Simulation summary

formula; symmetry; theory; result
Li2Cr3(P2O7)2; P-1; r2SCAN+U; average electron effective mass 12.00 m_e
C₇H₁₂Cl₃NO₄; P1̄; r2SCAN+SOC; "spin-orbit-induced spin splitting in the valence band 0.00 meV; linear spin-splitting coefficient for holes 0.00 eV Å; conduction-band spin splitting Δ_c 0.00 meV; k-linear conduction-band spin-splitting coefficient 0.00 eV Å"